DFT results

DFT (r2SCAN) gives Al12Dy3Ru4 (space group P63/mmc) an elastic constant (C11) of 250 GPa, an elastic constant (C12) of 92.2 GPa, an elastic constant (C13) of 61.8 GPa, an elastic constant (C33) of 259 GPa and an elastic constant (C44) of 74.8 GPa.